DFT results

When BaLaGeSn (space group Amm2, no. 38) is calculated with GGA-PBEsol, the density of states within about 0.4 eV of the Fermi level is 0.777 states/eV per atom.